Formula, Symmetry, Case, Theory, Remark, Result
Ge1 O4 Sn1, "I4_1md, #109", -, r²SCAN, signs depend on the cell's orientation, electrons' part of the Pockels coefficient (r33) 0.04 pm/V; electrons' part of the Pockels coefficient (r13) -0.02 pm/V; electrons' part of the Pockels coefficient (r51) -0.01 pm/V
SiH on In2Se3-tet, -, -, r2SCAN+rVV10 with HSE06 band edges, -, electron barrier from the lower sheet into the upper 1.37 eV
Pr1 Rb1 Te4, "P4/nbm, #125", -, r2SCAN+rVV10, -, elastic constant (C11) 59.6 GPa; elastic constant (C12) 33.4 GPa; elastic constant (C13) 13.6 GPa; elastic constant (C33) 37.3 GPa; elastic constant (C44) 13.6 GPa; elastic constant (C66) 37.4 GPa
Mg1 O6 Sc2 V1, "P1, #1", -, r2SCAN+U and HSE06, -, static dielectric constant 19.2
Ba4 Cu3 O9 Sn1, "Pm-3n, #223", Mössbauer hyperfine parameters of 119Sn, r²SCAN, -, isomer shift against CaSnO3 or SnO2 (Sn) 0.19 mm/s; quadrupole splitting (Sn) -0.01 mm/s; field gradient Vzz (Sn) 0.101 ×10²¹ V/m²; field gradient's asymmetry (Sn) 0.18
Ag3 Ba3 In1, "Cmcm, #63", -, r²SCAN, -, formation energy -0.34 eV per atom
Cd1 In1 Sb1 Se1, "R3m, #160", absolute temperature 600 K, r2SCAN+rVV10, -, lattice thermal conductivity within one 100 nm grain (a) 1.6 W/(m K); lattice thermal conductivity within one 100 nm grain (b) 1.6 W/(m K); lattice thermal conductivity within one 100 nm grain (c) 1.4 W/(m K)
Cl6 Na1 Tl2 Y1, "R-3, #148", -, r2SCAN+rVV10, -, electron density of states mass 0.78 m_e; effective density of conduction states at 300 K 1.7e+19 per cm³; distance to the next conduction band 0.47 eV; hole mass 3.3 m_e; hole density of states mass 5.1 m_e; effective density of valence states at 300 K 2.9e+20 per cm³
Ca3Ti2O7 (110) with a Ta2N (10-10) overlayer, -, -, r2SCAN+rVV10, this method failed a lab check: work of separation, work of separation 2.35 J/m²
Ni1 Rh1 Te4, "C2/m, #12", -, r2SCAN+rVV10, -, resistivity times mean free path along worst axis 32.2 ×10⁻¹⁶ Ω m²
MnPdAs, P-62m, -, r²SCAN, -, percent change of axes for 1 percent of volume (a) 0.30; percent change of axes for 1 percent of volume (c) 0.40
type-II clathrate germanium, -, "carbon substitutional, Wyckoff position 8a at (0.12, 0.12, 0.12), chemical potentials most favourable to the defect", r2SCAN with HSE06 band edges, -, formation energy with Fermi level at valence band top (charge 0) 2.04 eV
thallium(I) oxalate, "P2_1/c, #14", -, r²SCAN, -, theoretical gap slope with log volume 2.90 eV; theoretical least direct gap slope with log volume 1.70 eV
Er/In2AsP (110) interface, -, -, r²SCAN, -, interface energy -4.01 J/m²
Ba2 Cu2 F12 Rh1, "P-1, #2", -, r²SCAN, -, shear modulus 26.0 GPa; Young's modulus 68.7 GPa; Poisson ratio 0.32; density 5.34 g/cm³; hydrostatic bulk modulus 63.3 GPa; universal anisotropy index 0.48
BiMoO4, Cmcm, -, HSE06, -, theoretical band gap 0.00 eV
As3 Bi1 Ga4, "Amm2, #38", -, r2SCAN+rVV10, -, specific heat at 300 K 0.265 J/(g K)
C3 Pa1 Y1, "P4/mmm, #123", -, r²SCAN, -, formation energy -0.41 eV per atom
LaPd2Zn10, Fmmm, -, r²SCAN, -, "electrons per atom (filled shells, La 5d) 3.1; band centre from the Fermi level (filled shells, La 5d) -2.17 eV; electrons per atom (filled shells, La 4f) 0.2; band centre from the Fermi level (filled shells, La 4f) -1.92 eV; electrons per atom (filled shells, Pd 4d) 9.5; band centre from the Fermi level (filled shells, Pd 4d) -3.32 eV"
Pt3 Tc1, "I4/mmm, #139", -, r²SCAN, -, "sizes of spin moments (with spin-orbit coupling, Tc) 1.09 μB"
TiZn6, R-3m, -, r²SCAN, -, mean Bader basin volume (Ti) 11.1 Å³; mean Bader basin volume (Zn) 15.8 Å³
B4 V1 Y1, "Pbam, #55", -, r²SCAN, -, bulk modulus 214 GPa
B6 Mo2 Ta3, "Cmmm, #65", -, r²SCAN, -, unscreened plasma energy of free electrons 5.30 eV; least unscreened plasma energy over polarisations 4.48 eV; lowest plasmon 23.86 eV; plasmonic quality −ε1/ε2 at 633 nm 0.16; sunlight absorbed by an opaque piece 37 %; daylight through a 10 nm film 24 %
Ca2SiO4 (100) with a NiSi2 (111) overlayer, -, -, r2SCAN+rVV10, -, shortest distance across 1.76 Å; interface dipole 3.34 eV